Simulation summary

When MgSnZnZr (space group Pmmm) is calculated with PET-MAD-S 1.6 (machine-learned potential), the bulk modulus is 78 GPa.
We ran a learned potential on melt-quenched amorphous 61.5Al$_{2}$O$_{3}$–22Sc$_{2}$O$_{3}$–16.5SiO$_{2}$ (mol%) and found that its dens. is 3.093 g cm⁻³, its atomic density (N) is 84.479 atoms/nm³ and its average cation coordination number is 4.753.